DFT results

| crystal | space group | system | method | result | lab value |
|---|---|---|---|---|---|
| LaRhWO6 | #12 | - | r²SCAN+U | electronic permittivity 6.60; lowest optical vibration at Γ 48 cm⁻¹; highest vibration at Γ, with the longitudinal shift 991 cm⁻¹ | - |
| SnS | #36 | two-dimensional structure, 5 ML | DFT (LDA) | surface ionization energy 4.81 eV | SnS (Pnma): surface ionisation energy 4.71 eV (single crystal, 300 K, XPS) |